DFT results

r2SCAN+rVV10 predicts that trigonal Ca2Ga2Se2S3 (P-3m1) has an average phonon frequency of the Ca atoms of 202 cm-1, an average phonon frequency of the Ga atoms of 171 cm-1, an average phonon frequency of the Se atoms of 145 cm-1 and an average phonon frequency of the S atoms of 235 cm-1.
r²SCAN gives Ti4Ge3Si (P21/m) a shortest Ge–Si distance of 2.48 angstrom, a shortest Ge–Ge bond length of 2.55 angstrom, a shortest Ti–Ge distance of 2.55 angstrom and a shortest Ti–Si distance of 2.56 angstrom.
r2SCAN+U gives La3CoAl2O9 (P-3m1) an in-plane (ab) electron effective mass of 1.7 m_e and a c-axis electron effective mass of 3.1 m_e.
HSE06 gives triclinic CaTiS3 (calcium titanium sulfide) (P1) a calculated direct gap Eg^dir of 1.82 eV and a calculated SOC-corrected band gap of 1.74 eV.
r2SCAN+rVV10 predicts that tetragonal MnFeSe2 (P-4m2) (T/K = 300) has a phonon thermal conductivity (κph) of 8.0 W/mK, a κ_lat without phonon-isotope scattering of 8.1 W/mK, a lattice thermal conductivity at a crystallite size of 100 nm of 4.8 W/mK, a phonon thermal diffusivity Dph of 4.5 mm²/s, a volumetric specific heat at constant volume of 1.77 MJ/(m³ K) and a heat-capacity-weighted relative anharmonic linewidth (% of phonon frequency) of 1.0.
r2SCAN with HSE06 band edges gives Al on B's site in w-BN (P63mc) (in the growth that favours it most) a formation energy in the 0 charge state with the Fermi level at the valence band maximum of 2.87 eV.
r²SCAN predicts that monoclinic BaYAgO3 (P2_1/m) (T/K = 300) has a phonon thermal conductivity (κph) of 3.2 W/mK, a κ_lat without phonon-isotope scattering of 3.2 W/mK, a lattice thermal conductivity at a crystallite size of 100 nm of 2.2 W/mK, a phonon thermal diffusivity Dph of 1.6 mm²/s, a volumetric specific heat at constant volume of 1.93 MJ/(m³ K) and a heat-capacity-weighted relative anharmonic linewidth (% of phonon frequency) of 2.8.
r²SCAN gives monoclinic Ag8In2Ga3 (P2/m) a 4d orbital population per Ag atom (occupied states) of 9.8, an Ag 4d-band center vs. EF (occupied states) of -5.14 eV, a 5s orbital population per In atom (occupied states) of 1.3, an In 5s-band center vs. EF (occupied states) of -5.93 eV, a 5p orbital population per In atom (occupied states) of 2.4 and an In 5p-band center vs. EF (occupied states) of -3.36 eV.
PBEsol+DMFT gives trigonal TiSn3SSe7 (P3m1) a max. long-lived d moment (PM state) of 0.000 μ_B and a largest instantaneous d-shell magnetic moment of 1.438 μ_B.
r2SCAN+U predicts that Rb2NaTiF6 (Immm) has a shortest Ti–F distance of 1.97 angstrom, a shortest Na–F distance of 2.27 angstrom and a shortest Rb–F distance of 2.97 angstrom.
r²SCAN gives MgCu4ZnAl2 (P4/mmm) a shortest Cu–Al distance of 2.54 angstrom, a shortest Cu–Zn distance of 2.54 angstrom and a shortest Mg–Cu distance of 2.62 angstrom.
HSE06 gives orthorhombic CaNi2O4 (Pnma) a largest unsigned sphere-projected magnetic moment among nickel sites of 1.12 μ_B and a largest unsigned sphere-projected magnetic moment among oxygen sites of 0.11 μ_B.